Na2ThGeS4 (space group P2/m); r2SCAN; computed minimum direct band gap with spin-orbit coupling: 2.13 eV